DFT results

At the r²SCAN+U level, BiFe2O6Sb (R3, No. 146) shows a largest longitudinal piezoelectric strain coefficient of 134.7 pC/N, a largest longitudinal piezoelectric stress coefficient of 3.90 C/m², a largest transverse coefficient e31,f of a clamped film of 5.66 C/m², a hydrostatic piezoelectric coefficient of 40.9 pC/N, a least principal strain coefficient in a field along the polar axis of 8.7 pC/N and a largest piezoelectric shear coefficient of 266.1 pC/N.